formula	symmetry	system	method	surface energy per unit area [J/m²]
orthorhombic ordered Sr$_{0.5}$Ca$_{1.5}$Ge	Pmc2$_{1}$	(010) face, 9.0 Å film	PET-OMat-S (machine-learned potential)	0.52
Fe2MnGa	P4/mmm	(111) surface, ending in Fe2MnGa over Fe2MnGa	r²SCAN	1.82
orthorhombic antiperovskite Ba$_{3}$SiO	-	(001) face	r²SCAN	0.51
Co5Ir	C2/m	(310) surface, ending in Co5Ir over Co5Ir	r²SCAN	2.45